DFT results

Compound, Symmetry, Method, E above hull [meV atom⁻¹], Atomisation energy per atom [eV per atom], DOS at the Fermi level [per eV per atom], Bare Sommerfeld coefficient [mJ/(mol K²)], Mass density [g/cc]
tetragonal Ca2LaAg, "P4mm, No. 99", DFT-r2SCAN, 55, 2.86, 0.83, 7.84, 3.96